Computed values

crystal; symmetry; functional; result
Sr2IrAgC; P4/mmm, tetragonal; DFT (PBEsol); unit cell volume (5 atoms) 113.3 Å³
TiCuAs; P63/mmc, hexagonal; DFT (PBEsol); "unit cell volume 87.38 Å³; number of atoms in the cell 6"
Ti2GaAl; P4/mmm; r2SCAN meta-GGA; unit cell volume (4 atoms) 63.24 Å³
VRu3Ir; P21/m, monoclinic; r2SCAN meta-GGA; "unit cell volume (Z = 2) 136.1 Å³; volume per atom 13.61 Å³"
RbKO6; C2/m, monoclinic; r2SCAN meta-GGA; "unit cell volume 271.6 Å³; number of formula units Z 2"
zinc-blende HgSe; F-43m; SCAN; "unit cell volume 233.0 Å³; number of formula units Z 4"
SrIrGe3; I4mm; N12; "unit cell volume 195.7 Å³; number of formula units Z 2; volume per atom 19.57 Å³"
TiMoSi; Pnma, orthorhombic; PET-OMAD-S (machine-learned potential); "unit cell volume 178.5 Å³; number of atoms in the cell 12"
DyLuS3; Pnma; r2SCAN meta-GGA; "unit cell volume (Z = 4) 415.6 Å³; volume per atom 20.78 Å³"
LuZrPt4; F-43m; PET-OMat-S (machine-learned potential); "unit cell volume 432.8 Å³; number of formula units Z 4; volume per atom 18.04 Å³"
Fe2PtPdNi8; Pm, monoclinic; DFT (PBE); "unit cell volume 142.9 Å³; number of formula units Z 1; volume per atom 11.91 Å³"
B2 potassium iodide; -; PET-OMAD-S+D3(BJ) (machine-learned potential); "unit cell volume (2 atoms) 69.48 Å³; volume per atom 34.74 Å³"